{"compound": "LiInMo3O8", "space_group": "P3m1", "system": "In-on-Li antisite defect", "method": "r2SCAN with HSE06 band edges", "remark": "further charges may be stable", "number of unpaired electrons in the +2 charge state": 0.00, "number of unpaired electrons in the +1 charge state": 1}
{"compound": "RuIn3", "space_group": "P42/mnm", "system": "Sn incorporated on the In sublattice, 8j, frac. coords. 0.34 0.34 0.26", "method": "r2SCAN with HSE06 band edges", "number of unpaired electrons in the +1 charge state": 0.00, "number of unpaired electrons in the 0 charge state": 1}
{"compound": "ordered W0.5Mo0.5S2", "space_group": "Amm2", "system": "W vacancy", "method": "r2SCAN+rVV10 with HSE06 band edges", "remark": "further charges may be stable", "number of unpaired electrons in the 0 charge state": 0.00, "number of unpaired electrons in the -1 charge state": 1, "number of unpaired electrons in the -2 charge state": 2, "number of unpaired electrons in the -3 charge state": 1}
{"compound": "PdSeO4", "space_group": "C2/c", "system": "N on O's site, site 8f at 0.02 0.23 0.08", "method": "r2SCAN with HSE06 band edges", "number of unpaired electrons in the +1 charge state": 0.00, "number of unpaired electrons in the 0 charge state": 1, "number of unpaired electrons in the -1 charge state": 0.00}
{"compound": "β-AgVO3", "space_group": "Cm", "system": "Ag vacancy, site 2a at 0.3 0 0.91", "method": "r2SCAN with HSE06 band edges", "remark": "further charges may be stable", "number of unpaired electrons in the 0 charge state": 1, "number of unpaired electrons in the -1 charge state": 0.00}
{"compound": "MgSeO4", "space_group": "Cmcm", "system": "C on O's site, site 8g at 0.25 0.47 0.25", "method": "r2SCAN with HSE06 band edges", "number of unpaired electrons in the +2 charge state": 0.00, "number of unpaired electrons in the +1 charge state": 1, "number of unpaired electrons in the 0 charge state": 0.00}
{"compound": "zinc-blende CdS", "space_group": "F-43m", "system": "Fe at an interstitial site", "method": "r2SCAN with HSE06 band edges", "remark": "further charges may be stable", "number of unpaired electrons in the +3 charge state": 5, "number of unpaired electrons in the +2 charge state": 4, "number of unpaired electrons in the +1 charge state": 3}
{"compound": "ordered Mg0.5Zn0.5Se", "space_group": "Pmc21", "system": "Mg vacancy", "method": "r2SCAN+rVV10 with HSE06 band edges", "number of unpaired electrons in the +2 charge state": 0.00, "number of unpaired electrons in the -1 charge state": 1, "number of unpaired electrons in the -2 charge state": 0.00}